Simulation summary

| Compound | Symmetry | Method | Result |
|---|---|---|---|
| NaSnSb2 | I-42d | DFT (r2SCAN) | unit cell volume (16 atoms) 498.9 Å³ |
| InGa₂AlSb₄ | Aem2 | optPBE-vdW | unit cell volume 1023 Å³; number of formula units Z 4 |